DFT results

With DFT (r2SCAN), we obtain for YNiAuIn in F-43m an electrons per atom (filled shells, Y 4d) of 2.3, a band centre from the Fermi level (filled shells, Y 4d) of -2.78 eV, an electrons per atom (filled shells, Ni 3d) of 9.0, a band centre from the Fermi level (filled shells, Ni 3d) of -1.30 eV, an electrons per atom (filled shells, Au 5d) of 9.5 and a band centre from the Fermi level (filled shells, Au 5d) of -5.24 eV.
Calculations on TaCoIrZn in F-43m with DFT (r2SCAN) yield an electrons per atom (filled shells, Ta 5d) of 4.1, a band centre from the Fermi level (filled shells, Ta 5d) of -3.40 eV, an electrons per atom (filled shells, Co 3d) of 7.8, a band centre from the Fermi level (filled shells, Co 3d) of -2.42 eV, an electrons per atom (filled shells, Ir 5d) of 8.1 and a band centre from the Fermi level (filled shells, Ir 5d) of -3.62 eV.
With DFT (r2SCAN), we obtain for BaIrIn3 in Pnma an electrons per atom (filled shells, In 5p) of 2.2 and a band centre from the Fermi level (filled shells, In 5p) of -2.84 eV.
With r2SCAN+U, we obtain for Li2NpSnCl8 in P-1 an electrons per atom (filled shells, Np 6d) of 2.1, an electrons per atom (filled shells, Np 5f) of 3.8, a band centre from the valence band top (filled shells, Np 5f) of -1.78 eV, an electrons per atom (filled shells, Sn 5s) of 2.0, a band centre from the valence band top (filled shells, Sn 5s) of -4.46 eV and an electrons per atom (filled shells, Sn 5p) of 1.2.
With DFT (r2SCAN), we obtain for Cu3Ge in Pm-3m an electrons per atom (filled shells, Cu 3d) of 9.7, a band centre from the Fermi level (filled shells, Cu 3d) of -3.43 eV, an electrons per atom (filled shells, Ge 4s) of 1.6, a band centre from the Fermi level (filled shells, Ge 4s) of -9.09 eV, an electrons per atom (filled shells, Ge 4p) of 3.4 and a band centre from the Fermi level (filled shells, Ge 4p) of -4.29 eV.
Calculations on Pd3Ag6Au2 in P-1 with DFT (r2SCAN) yield an electrons per atom (filled shells, Pd 4d) of 9.5, a band centre from the Fermi level (filled shells, Pd 4d) of -2.10 eV, an electrons per atom (filled shells, Ag 4d) of 9.9, a band centre from the Fermi level (filled shells, Ag 4d) of -4.52 eV, an electrons per atom (filled shells, Au 5d) of 9.8 and a band centre from the Fermi level (filled shells, Au 5d) of -4.27 eV.
Calculations on Na3Fe2SbO6 in C2/m with r2SCAN+U yield an electrons per atom (filled shells, Fe 3d) of 6.2, a band centre from the valence band top (filled shells, Fe 3d) of -3.36 eV, an electrons per atom (filled shells, Sb 5s) of 0.7, a band centre from the valence band top (filled shells, Sb 5s) of -9.06 eV, an electrons per atom (filled shells, Sb 5p) of 1.1 and a band centre from the valence band top (filled shells, Sb 5p) of -5.94 eV.
Calculations on LaAg6F12 in R-3 with DFT (r2SCAN) yield an electrons per atom (filled shells, Ag 4d) of 9.6, a band centre from the valence band top (filled shells, Ag 4d) of -1.87 eV, an electrons per atom (filled shells, La 5d) of 0.9, a band centre from the valence band top (filled shells, La 5d) of -4.30 eV, an electrons per atom (filled shells, La 4f) of 0.2 and a band centre from the valence band top (filled shells, La 4f) of -3.34 eV.
Calculations on LiEuPS4 in I4_1/acd with DFT (r2SCAN) yield an electrons per atom (filled shells, Eu 5d) of 1.1, an electrons per atom (filled shells, Eu 4f) of 7.0, a band centre from the valence band top (filled shells, Eu 4f) of -0.09 eV, an electrons per atom (filled shells, P 3p) of 2.8, an electrons per atom (filled shells, S 3p) of 4.6 and a band centre from the valence band top (filled shells, S 3p) of -4.40 eV.
Calculations on PtIn3Ga3Ge2 in P-62m with DFT (r2SCAN) yield an electrons per atom (filled shells, Pt 5d) of 8.9, a band centre from the Fermi level (filled shells, Pt 5d) of -4.02 eV, an electrons per atom (filled shells, In 5s) of 1.2, a band centre from the Fermi level (filled shells, In 5s) of -4.51 eV, an electrons per atom (filled shells, In 5p) of 1.6 and a band centre from the Fermi level (filled shells, In 5p) of -4.60 eV.
With r2SCAN+U, we obtain for olivine MnFeSiO4 an electrons per atom (filled shells, O 2p) of 5.2 and a band centre from the valence band top (filled shells, O 2p) of -4.49 eV.
With DFT (r2SCAN), we obtain for LaNi2Si3 in I4/mmm an electrons per atom (filled shells, Si 3p) of 2.9 and a band centre from the Fermi level (filled shells, Si 3p) of -3.40 eV.
With DFT (r2SCAN), we obtain for Ag2Mg2F7 in Fd-3m an electrons per atom (filled shells, Ag 4d) of 9.6, a band centre from the Fermi level (filled shells, Ag 4d) of -1.77 eV, an electrons per atom (filled shells, F 2p) of 5.8 and a band centre from the Fermi level (filled shells, F 2p) of -3.31 eV.
With r2SCAN+rVV10, we obtain for Ca2Sn2As3 in C2/m an electrons per atom (filled shells, Sn 5s) of 1.4, a band centre from the Fermi level (filled shells, Sn 5s) of -7.80 eV, an electrons per atom (filled shells, Sn 5p) of 2.4, an electrons per atom (filled shells, As 4s) of 1.7, a band centre from the Fermi level (filled shells, As 4s) of -10.81 eV and an electrons per atom (filled shells, As 4p) of 4.2.
With DFT (r2SCAN), we obtain for Ba2AgSn3 in Fmmm an electrons per atom (filled shells, Sn 5p) of 3.4 and a band centre from the Fermi level (filled shells, Sn 5p) of -2.19 eV.
With r2SCAN+U, we obtain for Bi2CuIrO6 in P-1 an electrons per atom (filled shells, Ir 5d) of 6.7, a band centre from the Fermi level (filled shells, Ir 5d) of -3.55 eV, an electrons per atom (filled shells, O 2p) of 5.0 and a band centre from the Fermi level (filled shells, O 2p) of -4.27 eV.
Calculations on Y6As2Te3Se in C2/m with r2SCAN+rVV10 yield an electrons per atom (filled shells, Y 4d) of 2.1, an electrons per atom (filled shells, As 4s) of 1.5, a band centre from the Fermi level (filled shells, As 4s) of -11.55 eV, an electrons per atom (filled shells, As 4p) of 3.9, a band centre from the Fermi level (filled shells, As 4p) of -3.48 eV and an electrons per atom (filled shells, Te 5s) of 1.6.
With DFT (r2SCAN), we obtain for Ba13Y6F43 in R3 an electrons per atom (filled shells, Ba 5p) of 5.9, a band centre from the Fermi level (filled shells, Ba 5p) of -15.91 eV, an electrons per atom (filled shells, Y 4d) of 0.9, a band centre from the Fermi level (filled shells, Y 4d) of -9.63 eV, an electrons per atom (filled shells, F 2p) of 5.6 and a band centre from the Fermi level (filled shells, F 2p) of -8.76 eV.
Calculations on Co2NbTe3 in P2_1/m with r2SCAN+rVV10 yield an electrons per atom (filled shells, Co 3d) of 7.9, a band centre from the Fermi level (filled shells, Co 3d) of -2.24 eV, an electrons per atom (filled shells, Nb 4d) of 4.4, a band centre from the Fermi level (filled shells, Nb 4d) of -2.81 eV, an electrons per atom (filled shells, Te 5s) of 1.8 and a band centre from the Fermi level (filled shells, Te 5s) of -11.77 eV.
With DFT (r2SCAN), we obtain for Sc6CSe3S2 in C2/m an electrons per atom (filled shells, Sc 3d) of 1.9, a band centre from the Fermi level (filled shells, Sc 3d) of -3.35 eV, an electrons per atom (filled shells, C 2p) of 3.5, a band centre from the Fermi level (filled shells, C 2p) of -2.98 eV, an electrons per atom (filled shells, Se 4p) of 4.8 and a band centre from the Fermi level (filled shells, Se 4p) of -4.62 eV.
With DFT (r2SCAN), we obtain for FeSn in Pmma an electrons per atom (filled shells, Fe 3d) of 6.8, a band centre from the Fermi level (filled shells, Fe 3d) of -2.68 eV, an electrons per atom (filled shells, Sn 5s) of 1.6, a band centre from the Fermi level (filled shells, Sn 5s) of -7.15 eV, an electrons per atom (filled shells, Sn 5p) of 2.7 and a band centre from the Fermi level (filled shells, Sn 5p) of -3.34 eV.
With DFT (r2SCAN), we obtain for Co3InSn2 in P6/mmm an electrons per atom (filled shells, Co 3d) of 7.9, a band centre from the Fermi level (filled shells, Co 3d) of -1.84 eV, an electrons per atom (filled shells, In 5s) of 1.4, a band centre from the Fermi level (filled shells, In 5s) of -5.51 eV, an electrons per atom (filled shells, In 5p) of 2.1 and a band centre from the Fermi level (filled shells, In 5p) of -3.01 eV.
With DFT (r2SCAN), we obtain for GdMgAg2 in Fm-3m an electrons per atom (filled shells, Gd 5d) of 2.7, a band centre from the Fermi level (filled shells, Gd 5d) of -1.92 eV, an electrons per atom (filled shells, Gd 4f) of 7.0, a band centre from the Fermi level (filled shells, Gd 4f) of -5.64 eV, an electrons per atom (filled shells, Ag 4d) of 9.8 and a band centre from the Fermi level (filled shells, Ag 4d) of -5.11 eV.
With DFT (r2SCAN), we obtain for PrMg2Ni9 in R-3m an electrons per atom (filled shells, Pr 5d) of 2.7, a band centre from the Fermi level (filled shells, Pr 5d) of -2.95 eV, an electrons per atom (filled shells, Ni 3d) of 8.9 and a band centre from the Fermi level (filled shells, Ni 3d) of -1.90 eV.